At the HSE06 level, LiTbS2 [R-3m] (remark: 4f levels left out) shows a theoretical direct gap Eg^dir of 3.87 eV and a theoretical Eg^SOC of 2.78 eV.